{"formula": "BeCrO4", "sg": "I-4", "xc": "r2SCAN", "electron effective mass in the lightest direction [m_e]": 4.48, "m*e along the heaviest axis [m_e]": 11.84, "conduction-band density of states effective mass [m_e]": 7.87, "CB to CB+1 separation ΔE at the CBM k-point [eV]": 0.37, "minimum energy separation to the next conduction band for states near the CBM [eV]": 0.11, "lowest hole effective mass in any crystal direction [m_e]": 5.05}